Calculated properties

Q: What does r2SCAN+U give for MnSi(BO3)2 [No. 148] (600 K)?
A: The frequency ω at which the normalized cumulative κL of 100 nm grains reaches 50% is 147 cm⁻¹ and the frequency ω at which the normalized cumulative κL of 100 nm grains reaches 90% is 538 cm⁻¹.

Task: estimate the DFT (r2SCAN) result for Sr3VN3 [No. 63] (600 K).
Answer: frequency ω at which the normalized cumulative κL of 100 nm grains reaches 50% 65 cm⁻¹ and frequency ω at which the normalized cumulative κL of 100 nm grains reaches 90% 280 cm⁻¹

Q: What does r2SCAN+U give for Ba2VO(PO4)2 [No. 15] (300 K)?
A: The frequency ω at which the normalized cumulative κL of 100 nm grains reaches 50% is 61 cm⁻¹ and the frequency ω at which the normalized cumulative κL of 100 nm grains reaches 90% is 429 cm⁻¹.

Q: What does DFT (r2SCAN) give for RuAsTe [No. 14] (300 K)?
A: The frequency ω at which the normalized cumulative κL of 100 nm grains reaches 50% is 93 cm⁻¹ and the frequency ω at which the normalized cumulative κL of 100 nm grains reaches 90% is 179 cm⁻¹.